First-principles data

CsCaTiF6 in C2/m by HSE06 -> computed direct gap Eg^dir 3.37 eV
H-LaBO3 in P21/m by HSE06 -> computed direct gap Eg^dir 6.56 eV, density ρ 5.11 g/cc, energy above the convex hull of competing phases 10 meV atom⁻¹; vs lab value: density = 5.12 g/cm³ (high-temperature monoclinic, X-ray density)
B2P2O7F2 in P-3, no. 147 by HSE06 -> computed direct gap Eg^dir 8.63 eV
ordered Rb0.5K0.5HCl2 in I422, no. 97 by r²SCAN -> computed direct gap Eg^dir 6.18 eV